Calculated properties

| Compound | Symmetry | Case | Method | Remark | Result |
|---|---|---|---|---|---|
| MgCs₂H₄ | I4/mmm, no. 139 | ε_[100] = -0.8%, uniaxial | PBEsol | - | lowest optical phonon at the zone centre (negative if imaginary) 62.58 cm⁻¹ |
| Heusler SnNi₂Mg | - | - | r2SCAN+rVV10 | - | formation energy -0.2 eV per atom |
| Ti4CuSnN2 | P-6m2 | - | r2SCAN | - | absorption of a small sphere in water (400 to 700 nm) 15 μm²/μm³; absorption of a small sphere in water (700 to 1350 nm) 5.5 μm²/μm³ |
| Pb4(CO3)Cl6·H2O | P21/m | - | r2SCAN+rVV10 | - | theoretical band gap 3.9 eV |
| Ca2Bi10O17 | P1 | - | r2SCAN+rVV10 and r2SCAN | - | strongest infrared line 262 cm-1; strongest infrared line's intensity 2373 km/mol; total infrared intensity 27497 km/mol; highest polar longitudinal frequency 682 cm-1 |
| RhLi₃H₆ | Pnma, no. 62 | (001) slab, H-terminated, with a half layer of Li and 2 H beneath | r2SCAN | - | surface energy 0.4 J/m² |
| Nb₃Sr₂Ba₅O₁₅ | I4, no. 79 | - | r2SCAN | - | formation energy -3.1 eV per atom |
| Ga₃Al₃S₆TeSe₂ | Cm, no. 8 | - | PET-OMat-S (machine-learned potential) | - | bulk modulus 29 GPa |
| AuPd₂La₅ | I4/mcm, no. 140 | - | r2SCAN | - | site moments (Pd) 0.03 μB |
| Sr4HfZr3O12 | P-1 | - | r2SCAN | - | mean Bader basin volume (Sr) 16.4 Å³; mean Bader basin volume (Hf) 9.8 Å³; mean Bader basin volume (Zr) 9.9 Å³; mean Bader basin volume (O) 14.3 Å³ |
| CrAgLi₄Cl₈ | Cmmm, no. 65 | - | r2SCAN+U | - | other spins edge below the valence band top 0.00 eV; other spins edge above the conduction band bottom 1.28 eV |
| GaAu₂Sb | R3m, no. 160 | - | r2SCAN | - | states at the Fermi level per eV per atom of its element (Au 5d) 0.092; states at the Fermi level per eV per atom of its element (Ga 4s) 0.12; states at the Fermi level per eV per atom of its element (Ga 4p) 0.32; states at the Fermi level per eV per atom of its element (Sb 5s) 0.059; states at the Fermi level per eV per atom of its element (Sb 5p) 0.46 |
| CuSeF | C2/m, no. 12 | - | r2SCAN+rVV10 | - | bulk over shear modulus 2.96; longitudinal sound speed 3.17 km/s; transverse sound speed 1.53 km/s; mean sound speed 1.72 km/s; Debye temperature 204 K; minimum lattice thermal conductivity 0.55 W/(m K) |
| Ir₂RhYB₂ | Cmmm, no. 65 | - | r2SCAN | - | states at the Fermi level per eV per atom of its element (Y 4d) 0.23; states at the Fermi level per eV per atom of its element (Rh 4d) 0.39; states at the Fermi level per eV per atom of its element (Ir 5d) 0.38; states at the Fermi level per eV per atom of its element (B 2p) 0.15 |
| La3Pd4Ge4 | Immm | - | r2SCAN | - | resistivity at 300 K 84 μΩ cm |
| Ru₂TbGe₂ | I4/mmm, no. 139 | - | r2SCAN | metallic, and in good metals electrons carry most of the heat | bulk over shear modulus 2.21; longitudinal sound speed 4.99 km/s; transverse sound speed 2.65 km/s; mean sound speed 2.96 km/s; Debye temperature 339 K; minimum lattice thermal conductivity 0.85 W/(m K) |
| MnGe₁₃Si₁₇P | Pm, no. 6 | - | r2SCAN | - | field gradient Vzz (Mn) 9.64 ×10²¹ V/m²; field gradient's asymmetry (Mn) 0.23; quadrupole coupling size (Mn) 76.9 MHz; highest NQR line (Mn) 22.8 MHz; field gradient Vzz (P) -6.90 ×10²¹ V/m²; field gradient's asymmetry (P) 0.99 |
| copper zinc silicon sulfide (Cu₂ZnSiS₄) | Pc, no. 7 | valence-band holes | HSE06 with spin–orbit coupling | - | highest power factor over relaxation time (300 K) 11 ×10¹⁰ W/(m K² s); highest power factor over relaxation time (600 K) 28 ×10¹⁰ W/(m K² s); highest power factor over relaxation time (900 K) 41 ×10¹⁰ W/(m K² s) |
| Si₀.₅₈₅N₀.₄₁₅:H glass (35 at.% H, 2.098 g/cc) | - | - | r2SCAN+rVV10 | a learned potential made the glass | mean Born charge (H) -0.44 e; mean Born charge (N) -2.52 e; mean Born charge (Si) 2.20 e |
| Co₂Zr₃ | C2/m, no. 12 | - | r2SCAN | - | log moment slope with log volume 3.28 |
| Fe₃VZr₂ | R3̄m, no. 166 | at p = 16 GPa | PBEsol | - | net magnetic moment 0.2 μB per atom |
| C2H10N2O5 | P21212 | +0.8% biaxial strain in the (100) plane | HSE06+D3 | - | longest distance from H to its first shell of neighbours 1.035 Å; strain normal to the (100) plane -0.593 % |
| KCl(110) (rock salt type) covered by CuPd(110) | - | - | r2SCAN+rVV10 with HSE06 band edges | - | electron barrier 2.86 eV |
| C₈H₁₈Cd₂Cl₄N₂O₆ | P2₁/c, no. 14 | - | r2SCAN+rVV10 | - | nearest neighbours (H–O) 0.98 Å; nearest neighbours (N–H) 1.05 Å; nearest neighbours (H–C) 1.09 Å; nearest neighbours (C–O) 1.25 Å; nearest neighbours (Cd–O) 2.28 Å; nearest neighbours (H–Cl) 2.46 Å |